Formula  Symmetry  Method  Remark  Total magnetization [μB per formula unit]
ScNiO3  R3, no. 146  r²SCAN+U+rVV10  -  1.0
Ge3C3Sb2  P-1  r²SCAN+rVV10  -  0.00
TlNbF6  R-3  r²SCAN+rVV10  -  0.00
WFe2Be  Fm-3m  r2SCAN meta-GGA  the magnetic order is undecided  0.00
CuAg9  P4/mmm  r2SCAN meta-GGA  -  0.00
Pd4Mn  I4/mmm, no. 139  DFT (PBEsol)  another spin order may be lower  4.32
Mn3Ta3Sb2  Pmm2, no. 25  r2SCAN meta-GGA  another spin order may be lower  7.62
Au2Pd  P-3m1, no. 164  r2SCAN meta-GGA  -  0.00